{"formula": "Hf₂N₂Cl", "sg": "P3̄m1", "xc": "r2SCAN+rVV10", "unit-cell volume (5 atoms) [Å³]": 76.65}
{"formula": "Nb₄FeC₃", "sg": "P6₃/mmc", "xc": "GGA-PBE", "unit cell volume [Å³]": 202.2, "number of atoms in the cell": 16, "volume per atom [Å³]": 12.64}
{"formula": "TaGa₃", "sg": "I4/mmm", "xc": "GGA-PBEsol", "volume of the unit cell (8 atoms) [Å³]": 123.4, "volume per atom [Å³]": 15.42}
{"formula": "CaLa₂TiO₆", "sg": "R3̄", "xc": "GGA-PBEsol", "unit cell volume (hexagonal axes) [Å³]": 400.9, "number of formula units Z": 3}
{"formula": "CuScSnSe₄", "sg": "Imma", "xc": "PET-OMat-S (machine-learned potential)", "cell volume V (Z = 4) [Å³]": 680.2}
{"formula": "anatase (titanium(IV) oxide)", "xc": "GFN1-xTB (tight binding)", "volume of the conventional unit cell (12 atoms) [Å³]": 122.1}
{"formula": "In3AlP2N2", "sg": "Cmm2", "xc": "PET-OMAD-S (machine-learned potential)", "cell volume [Å³]": 297.0, "number of atoms in the cell": 16}
{"formula": "TlPdScCl6", "sg": "P312", "xc": "r2SCAN+rVV10", "volume of the unit cell (Z = 1) [Å³]": 252.2}
{"formula": "zirconium titanate (ZrTiO₄)", "sg": "Pmma", "xc": "SevenNet-l3i5+D3(BJ) (machine-learned potential)", "volume of the unit cell (12 atoms) [Å³]": 156.9, "volume per atom [Å³]": 13.08}
{"formula": "SrRu₄Bi₁₂", "sg": "Im3̄", "xc": "r2SCAN+rVV10", "volume of the unit cell [Å³]": 910.5, "number of formula units Z": 2}
{"formula": "Co₂FeVO₆", "sg": "P1̄", "xc": "PBE+U", "unit cell volume (20 atoms) [Å³]": 200.6}
{"formula": "BaZn₆Al₂", "sg": "R3̄m", "xc": "r²SCAN", "conventional cell volume (hexagonal axes) [Å³]": 513.3, "number of atoms in the cell": 27, "volume per atom [Å³]": 19.01}
{"formula": "YCd₄O(BO₃)₃", "sg": "Cm", "xc": "RPBE", "cell volume V [Å³]": 460.4, "number of formula units Z": 2}
{"formula": "SrLuCuSe₃", "sg": "Cmcm", "xc": "r²SCAN", "unit cell volume (24 atoms) [Å³]": 570.5}
{"formula": "HfOsGe", "sg": "P6̄2m", "xc": "r²SCAN", "conventional cell volume [Å³]": 146.6, "number of formula units Z": 3}
{"formula": "WAs6O12", "sg": "R-3", "xc": "r²SCAN", "conventional cell volume (hexagonal axes) [Å³]": 878.9, "number of atoms in the cell": 57, "volume per atom [Å³]": 15.42}